{"compound": "NbCsS3", "space_group": "P21/m", "method": "r²SCAN+rVV10 shifted to the HSE06 gap", "calculated energy difference ΔE (absorption onset minus band gap) [eV]": 0.10, "ideal solar cell efficiency η (thickness L = 0.5 μm, direct absorption) [%]": 28.7}
{"compound": "BiSeBr", "space_group": "P63mc", "system": "(0001)-plane biaxial strain: +2.25%, cell clamped out of plane", "method": "PET-MAD-S 1.6+D3(BJ) (machine-learned potential)", "total energy per atom referenced to zero strain [meV atom⁻¹]": 6.588, "average in-plane normal stress (+ tensile, − compressive) [GPa]": 1.433}
{"compound": "Pd4MgSc5", "space_group": "P4/mmm", "method": "r2SCAN meta-GGA", "plasma frequency [eV]": 5.27, "Fermi velocity vF (rms) [×10⁵ m/s]": 5.52, "electrical resistivity times electron MFP [×10⁻¹⁶ Ω m²]": 10.2, "minimum plasma frequency [eV]": 4.52, "ωp,max [eV]": 5.61, "product of bulk resistivity and mean free path (ρ0λ) along the optimal axis [×10⁻¹⁶ Ω m²]": 9.48}
{"compound": "In2AsSe", "space_group": "P4/mmm", "method": "r2SCAN meta-GGA", "absorptive part of the interband relative permittivity at 0.5 eV": 1.9, "absorptive part of the interband relative permittivity at 0.75 eV": 2.5, "absorptive part of the interband relative permittivity at 1 eV": 2.4, "absorptive part of the interband relative permittivity at 1.25 eV": 3.9, "absorptive part of the interband relative permittivity at 1.5 eV": 6.6, "absorptive part of the interband relative permittivity at 2 eV": 12}
{"compound": "Sc2Te3(10-10) surface", "space_group": "R-3", "system": "film thickness 8.1 Å", "method": "DFT (PBEsol)", "calculated lowest direct band-gap energy E_dir [eV]": 0.468}
{"compound": "Ca2GaSnN", "space_group": "P21/m", "method": "r2SCAN meta-GGA", "density ρ [g/cm^3]": 4.37, "formation energy ΔEcp relative to the most competing phases [meV atom⁻¹]": 80, "cohesive energy (E_coh) [eV atom⁻¹]": 3.74, "electronic DOS g(EF) [per eV per atom]": 0.21}
{"compound": "Au(100)/CuScO2(10-10) junction", "method": "r²SCAN+rVV10", "shortest distance across the interface [Å]": 2.32, "interfacial dipole [eV]": 0.72}
{"compound": "Cr3Ti4(PO4)6", "space_group": "P-1", "method": "HSE06 hybrid DFT", "calculated smallest direct band-gap energy Eg,dir [eV]": 2.72}